Within sX-LDA, triclinic Ga2Al2TeSe5 [P1] (remark: doubtful: it includes the strain energy of another functional's geometry) is found to have an energy of mixing from GaAlTe3 and GaAlSe3 in the Cc structure of 11.17 meV/atom.